* monoclinic HfO₂ in P2₁/c, N-for-O substitution neighboring a Si-for-Hf substitution (NO–SiHf): HSE06 (remark: N_O–Si_Hf(+5) can rearrange into a lower defect) binding energy (positive means attraction) for (N_O–Si_Hf)••••• formed from N_O•••• + Si_Hf• 2.00 eV